Compound & Symmetry & System & Theory & Remark & Result \\
\hline
La3Bi2Te & Immm & - & r2SCAN+rVV10 & - & C11 95.2 GPa; C12 13.7 GPa; C13 58.4 GPa; C22 141 GPa; C23 13.5 GPa; C33 93.9 GPa \\
RhCuTe₄ & P2/m & - & r2SCAN+rVV10 & - & ħω_p (intraband, unscreened) 2.78 eV; unscreened plasma energy (minimum over polarisation directions) 1.82 eV; lowest-energy plasmon 18.41 eV; solar absorptance of an opaque sample 44 %; light transmittance τv of a 10 nm layer 20 %; spectral extent of optical hyperbolicity 0.00 eV \\
ZrPbO₄ & Pnc2 & - & r2SCAN & - & elastic shear modulus 53 GPa; modulus of elasticity in tension 140 GPa \\
Tl₃SbS₃ & R3m & As on the S site, growth conditions giving the lowest defect formation energy & r2SCAN+rVV10 with HSE06 band edges & further charges may be stable & formation energy at the VBM for charge state +3 0.55 eV; formation energy at the VBM for charge state +2 0.05 eV; formation energy at the VBM for charge state +1 0.35 eV; formation energy at the VBM for charge state 0 1.17 eV; formation energy at the VBM for charge state -1 1.90 eV \\
AlIn₄PSb₄ & Imm2 & (100) facet, 8.9 Å thick layer & HSE06 & - & surface ionization potential (IP) 5.09 eV \\
C14H12CdN8S2 & C2/c & - & r2SCAN+rVV10 & - & electron effective mass for density of states calculations 7.8 m0; effective density of states in the conduction band at room temperature 5.4e+20 per cm³; energy offset of the second conduction band from the first 0.04 eV; hole effective mass mp* 12 m0; valence band DOS mass 11 m0; VB effective density of states at room temperature 8.8e+20 per cm³ \\
Ca4Au3Bi & I4/mmm & - & r2SCAN & - & Ca–Au nearest-neighbor distance 3.12 Å; Ca–Bi nearest-neighbor distance 3.25 Å \\
Zr3Ti5N4 & Imm2 & - & PBEsol & - & volume 13.4 Å³ per atom \\
Ga₉Ru₂Ca₃ & Immm & - & r2SCAN & - & real part of the dielectric function at 633 nm 3.0; ε″(633 nm) 20 \\
amorphous TaLaOx (Ta:La = 62:38) & - & - & r2SCAN+rVV10 & a learned potential made the glass & harmonic specific heat at 100 K 0.139 J g⁻¹ K⁻¹; harmonic specific heat at 150 K 0.198 J g⁻¹ K⁻¹; harmonic specific heat at 200 K 0.242 J g⁻¹ K⁻¹; harmonic specific heat at 250 K 0.276 J g⁻¹ K⁻¹; harmonic specific heat at room temperature 0.300 J g⁻¹ K⁻¹; harmonic specific heat at 400 K 0.332 J g⁻¹ K⁻¹ \\
Co₃Fe₂Si & Cmmm & - & r2SCAN & - & largest site-resolved magnetic moment 3.11 Bohr magnetons; saturation magnetisation μ_0M_s 1.86 T; unsigned degree of spin polarisation at EF 2 %; ferromagnetic stabilization energy relative to the lowest competing magnetic order 165 meV per magnetic atom \\
PdCaP₂O₇ & Imma & C on the O site, 16j, frac. coords. 0.22 0.14 0.44 & r2SCAN with HSE06 band edges & further charges may be stable & ZPL (h⁺ capture at q = -1) 1.57 eV; relaxation energy E_rel (hole capture, initial charge -1) 0.73 eV; ⟨ħω⟩ (h⁺ capture, initial q = -1) 77 meV; lower bound on the HR factor for hole capture at charge -1 9.6; classical hole capture barrier (q = -1) 0.24 eV; luminescence band maximum for radiative capture of a hole by the defect with charge -1 0.83 eV \\